First-principles data

SevenNet-l3i5 (machine-learned potential) run on Cr2Ta2C3 (space group C2/m, #12) finished: bulk modulus = 240 GPa
r2SCAN meta-GGA run on ZnGeAsP (space group R3m, #160) finished: bulk modulus = 70 GPa
r2SCAN meta-GGA run on Zr2InSb3 (space group P-4m2, #115) finished: bulk modulus = 92 GPa
r2SCAN meta-GGA run on La3Pd7Au2 (space group R-3m, #166) finished: bulk modulus = 122 GPa
r2SCAN meta-GGA run on V5RhSi2 (space group P-4m2, #115) finished: bulk modulus = 223 GPa
r²SCAN+rVV10 run on C8H10CdK2N2 (space group C2/c, #15) finished: bulk modulus = 11 GPa
MACE-MPA-0 (machine-learned potential) run on ZnTl2SnAs4 (space group I-42m, #121) finished: bulk modulus = 51 GPa
r²SCAN+U run on AgFe(CO3)2 (space group R-3, #148) finished: bulk modulus = 87 GPa
r2SCAN meta-GGA run on Li2TcCl6 (space group P-31m, #162) finished: bulk modulus = 31 GPa
r2SCAN meta-GGA run on SmRuGe (space group Pnma, #62) finished: bulk modulus = 124 GPa
PET-OMAD-S (machine-learned potential) run on ZrPtPb (space group F-43m, #216) finished: bulk modulus = 130 GPa
r²SCAN+rVV10 run on perovskite HoScO3 finished: bulk modulus = 187 GPa
r2SCAN meta-GGA run on YMnFeO4 (space group P21/c, #14) finished: bulk modulus = 139 GPa
r2SCAN meta-GGA run on delta-NiIn (space group Pm-3m) finished: bulk modulus = 137 GPa
r2SCAN meta-GGA run on Sc2PdCuAl4 (space group Amm2) finished: bulk modulus = 110 GPa
r2SCAN meta-GGA run on BaPbO3 (space group Imma, #74) finished: bulk modulus = 117 GPa
r2SCAN meta-GGA run on CdHg3Te4 (space group R3m) finished: bulk modulus = 40 GPa
r²SCAN+rVV10 run on La4SbAs2Te (space group P2/m, #10) finished: bulk modulus = 66 GPa
r²SCAN+U run on Li5NiO4 (space group Aea2, #41) finished: bulk modulus = 87 GPa
r²SCAN+U run on double perovskite La2CoPtO6 finished: bulk modulus = 168 GPa
r²SCAN+rVV10 run on Pb2Bi2O4Te (space group I4/mmm, #139) finished: bulk modulus = 49 GPa
r2SCAN meta-GGA run on Ba4Nb3O10 (space group I4/mmm, #139) finished: bulk modulus = 149 GPa
r2SCAN meta-GGA run on KAu (space group Pm-3m, #221) finished: bulk modulus = 19 GPa
r2SCAN meta-GGA run on Sc12MgAl3 (space group P4/mmm, #123) finished: bulk modulus = 62 GPa